First-principles data

Formula; Symmetry; Functional; Result
CaVSi2O6; C2/c; r2SCAN+U; "energy above hull 0.0 meV/atom; density 3.57 g/cm³"
CuMoO4 (copper molybdate); P21/c; r2SCAN+U; "energy above hull 7 meV/atom; density 4.74 g/cm³"
Sr3Sn2O7; I4/mmm; r2SCAN meta-GGA; "energy above hull 14 meV/atom; cohesive energy 5.21 eV/atom; density 5.96 g/cm³; formation energy with spin-orbit coupling -2.558 eV/atom"
Cu3(TeO3)2Cl2; C2/m; r2SCAN+U+rVV10; "energy above hull 21 meV/atom; density 4.73 g/cm³; formation energy with spin-orbit coupling -0.954 eV/atom"